Al$_{12}$Bi$_{2}$Ba$_{6}$O$_{27}$ (space group R3) by hybrid DFT (HSE06) -> calculated energy band gap 4.72 eV
PaScCa$_{2}$S$_{6}$ (space group P2$_{1}$/c) by DFT (r2SCAN) -> enthalpy of formation -2.14 eV per atom
In$_{2}$AuNi (space group P$\bar{3}$m1), (10$\bar{1}$0) face, 7.2 Å thick film by BEEF-vdW (remark: doubtful) -> average DOS within approximately ±0.2 eV of the Fermi level 0.474 states/eV per atom
HgCdSe$_{2}$ (space group Cm), biaxially strained by +1.5% in the (001) plane by PBEsol+D3 -> mean atomic volume 27.0 Å³/atom
Al$_{3}$B$_{5}$N$_{5}$Sb$_{3}$ (space group P3m1) by r²SCAN+rVV10 -> enthalpy of formation 0.13 eV per atom
chalcopyrite ZnGeSb2 (space group I-42d), at 300 K by r²SCAN+rVV10 -> heat-carrier mean free path (median) 240 nm, median v$_{g}$ of heat-carrying phonons 2.2 km/s, median phonon lifetime (heat-carrying modes) 110 ps
Pu$_{2}$LiKTe$_{4}$ (space group Cmcm) by r²SCAN+rVV10 -> principal EFG component V$_{zz}$ at the K site 0.74 ×10²¹ V/m², asymmetry parameter of the electric field gradient at K 0.28, abs(C$_{Q}$) for K 1.08 MHz, position of the highest-frequency peak in the potassium NQR spectrum 0.550 MHz, principal EFG component V$_{zz}$ at the Li site -0.046 ×10²¹ V/m², asymmetry parameter of the electric field gradient at Li 0.64
NiF$_{2}$(101) with a Mn$_{3}$Ga(112) overlayer by r²SCAN+rVV10 -> shortest nearest-neighbour distance across the interface 2.00 Å, interfacial dipole -0.99 eV
In$_{4}$CuSb$_{4}$S (space group R3m) by PET-OMat-S (machine-learned potential) -> lowest optical-branch frequency at the BZ center (negative for an imaginary mode) -101.0 cm-1
Al$_{3}$ZnIr$_{4}$ (space group Pmmm), 193Ir nuclear gamma resonance (NGR) spectrum by DFT (r2SCAN) -> mean isomer shift δ with respect to metallic iridium -0.64 mm/s
V$_{10}$Mg$_{9}$O$_{24}$ (space group P$\bar{1}$) by r²SCAN+U -> energy above the hull (EAH) 87 meV/atom, ρ 4.07 g/cm^3
SnNi$_{5}$Ge (space group P4/mmm) by DFT (r2SCAN) -> Re(ε) at 633 nm -7.7, dielectric loss factor ε″ at 633 nm wavelength 18